normal spinel magnesium aluminium oxide, Li replacing Mg / HSE06 hybrid DFT (remark: further charges may be stable) / transition level ε(0/-1) measured from the VBM 0.98 eV / transition level ε(0/-1) measured down from the CBM 6.19 eV
BiNiO2F (space group Cc) / HSE06 hybrid DFT / calculated direct band gap 3.75 eV
orthorhombic Ba3Pd2Ga2 intermetallic (space group Immm, no. 71) / r2SCAN meta-GGA / stiffness coefficient c11 58.3 GPa / stiffness coefficient c12 29.2 GPa / stiffness coefficient c13 40.5 GPa / stiffness coefficient c22 52.2 GPa / stiffness coefficient c23 22.6 GPa / stiffness coefficient c33 38.8 GPa
MgSO4 (space group Cmcm) / r2SCAN meta-GGA / static dielectric constant 6.4; vs expt.: MgSO4 (phase not stated): static permittivity 8.2 (298 K)